DFT results

Cs2LiLuBr6 [Fm-3m]; PBEsol, harmonic; PBEsol highest phonon frequency ω_max: 240 cm⁻¹; largest imaginary phonon frequency from PBEsol (shown as negative, 0 if none): 0 cm⁻¹; minimum PBEsol ω_opt at Γ (< 0 if imaginary): 20 cm⁻¹; constant-volume heat capacity at 298 K (PBEsol, harmonic approximation): 244 J/(mol K); PBEsol frequency of the octahedral tilting mode (imaginary modes shown as negative): 20 cm⁻¹
RbCdVSe4 [#82], element: Rb; a learned potential, harmonic, at constant volume, on a structure that the potential relaxed and DFT didn't; constant-volume heat capacity CV at 298 K (MLIP, harmonic approximation): 165.2 J/(mol K)
Y2ReTc3 [P63/mmc]; PET-OMAD, harmonic, at constant volume, on a structure that the potential relaxed and DFT didn't; constant-volume heat capacity CV at 298 K (MLIP, harmonic approximation): 142.8 J/(mol K)
AgIn2Te3I [#8], element: In; PET-OMAD, harmonic (on a structure that the potential relaxed and DFT didn't); upper-to-lower edge frequency ratio of the lowest phonon band gap (machine-learning potential, 1 if no gap): 1.19; ZPE (MLIP): 17.9 meV/atom; vibrational entropy at 298 K from a machine-learning potential: 344.4 J/(mol K); constant-volume heat capacity CV at 298 K (MLIP, harmonic approximation): 170.8 J/(mol K); In phonon band center (MLIP): 108 cm⁻¹